First-principles data

* rhombohedral Hf2Nb2Ti3C7 in No. 166, B_C (next to 3 Hf and 3 Nb), 4.76% B-doped: HSE12s electronic DOS in a window of about ±0.4 eV centered on the Fermi energy 0.158 states/eV per atom